Simulation summary

CaCeH5 [I41md] was studied in r2SCAN meta-GGA, where its magnetic moment per formula unit equals 0.98 μB.